r²SCAN predicts that Cs₄NaU₃O₁₂ (space group Im3̄m, #229) has a calculated Eg^SOC of 0.00 eV.
r²SCAN predicts that U₂PtCu₃Si₄ (space group P4̄m2, #115) has a calculated Eg^SOC of 0.00 eV.
HSE06 gives a disordered solid solution of CuAl(Te₁₋ₓSₓ)₂ (x = 0.25) (space group I4̄2d, #122) a calculated Eg^SOC of 1.93 eV, a calculated band gap bowing parameter of 2.45 eV and a bowing parameter b (with SOC) of 2.35 eV.
HSE06 gives In₈As₇P (space group F4̄3m, #216) a calculated Eg^SOC of 0.42 eV.
r²SCAN predicts that Pt₈Cu₂Al (space group C2/m, #12) has a calculated Eg^SOC of 0.00 eV.
r2SCAN+rVV10 predicts that Sr₈PtBi₅ (space group I4̄, #82) has a calculated Eg^SOC of 0.00 eV.
r²SCAN predicts that LaPtH₅ (space group C2/c, #15) has a calculated Eg^SOC of 0.00 eV.
r²SCAN predicts that YScPt₄Ga₂ (space group P6̄m2, #187) has a calculated Eg^SOC of 0.00 eV.
r²SCAN predicts that V₆CoIr (space group Pm3̄, #200) has a calculated Eg^SOC of 0.00 eV.
HSE06 gives a disordered solid solution of InSb₁₋ₓNₓ (x = 0.022) (space group F4̄3m, #216) a calculated Eg^SOC of 0.00 eV, a calculated band gap bowing parameter of 10.46 eV and a bowing parameter b (with SOC) of 10.13 eV.
HSE06 gives In₅Te₃ (space group Cmcm, #63) a calculated Eg^SOC of 0.00 eV.
r2SCAN+rVV10 gives Cu₂OsBr₆ (space group R3̄, #148) a calculated Eg^SOC of 0.00 eV.